Calculated properties

| Compound | Space group | Theory | Elastic constant (C11) [GPa] | Elastic constant (C12) [GPa] | Elastic constant (C13) [GPa] | Elastic constant (C22) [GPa] | Elastic constant (C23) [GPa] | Elastic constant (C33) [GPa] |
|---|---|---|---|---|---|---|---|---|
| Au2IrSc5 | Pbam | r²SCAN | 87.9 | 77.0 | 79.4 | 158 | 80.8 | 171 |
| Au3Sn4As | Cmmm | r²SCAN | 115 | 44.1 | 79.4 | 151 | 37.0 | 101 |